formula	space group	theory	remark	E_form [eV per atom]	expt.
Cu3InPd2Zn4	R-3m	DFT (r2SCAN)	-	-0.26	-
Cu2FeGeSe4	I-42m	DFT (r2SCAN)	-	-0.33	-
MgBe2P2	P-3m1	DFT (r2SCAN)	-	-0.57	-
AgBi2Na3O6	C2	hybrid DFT (HSE06)	-	-1.11	-
K2MnO4	Fd-3m	r2SCAN+U	-	-1.56	K2MnO4 (orthorhombic, Pnma): formation enthalpy -1180 kJ/mol
LiTi2B2H2	R-3m	DFT-PBEsol	-	-0.66	-
Cs2AgSbCl6 double perovskite	Fm-3m	PBEsol+D3	-	-1.70	-
Ta2VN3	P-6m2	DFT (LDA)	doubtful: it includes the strain energy of another functional's geometry	-1.52	-
Li5PSe	R3m	DFT (r2SCAN)	-	-1.03	-
Rb2SnBr5Cl	Cm	vdW-DF3-opt2	-	-1.31	-
CrF7GaH	Pc	r2SCAN+U	-	-2.69	-
perovskite strontium germanate	-	DFT (r2SCAN)	-	-2.44	-
Cl4OSb	P1	r2SCAN+D3	-	-0.85	-
MnNiO6Sb2	R3	DFT-PBE	-	-1.19	-
GdPdSb	P63mc	DFT (r2SCAN)	-	-1.16	-
CHfN3Si3	P4mm	SevenNet-0 (machine-learned potential)	-	-0.40	-
NbS2Se2	P-1	r2SCAN+rVV10	-	-0.69	-
LaO6SbSr2	P21/c	DFT (r2SCAN)	-	-2.85	-
MnTcO3	R3	r2SCAN+U	-	-1.83	-
Ag2NiO2	C2/m	DFT (r2SCAN)	-	-0.61	-
Br2SeZn2	Cmc21	HSE06+D3	-	-0.92	-
IMnO6Tl	P312	r2SCAN+U	-	-0.99	-
Sr3Ir2O9	C2	DFT (r2SCAN)	-	-1.89	-
CuAlGeS4	I-4	rev-vdW-DF2	-	-0.66	-
Cl3Li6P	C2/m	DFT (r2SCAN)	-	-1.51	-
AgAl3Y	I-4m2	DFT (r2SCAN)	-	-0.38	-
CF2Mo2	P-3m1	vdW-DF-cx	-	-1.09	-
PPtZr	P63/mmc	DFT-PBEsol	-	-1.14	-
Cs2F6Po	P31c	hybrid DFT (HSE06)	-	-2.59	-
CoSn2Zn	P-3m1	DFT-PBEsol	-	-0.08	-
H3La2Sb	P-3m1	r2SCANh	-	-0.99	-
RhIrAl2	P4/mmm	MACE-MPA-0 (machine-learned potential)	-	-1.03	-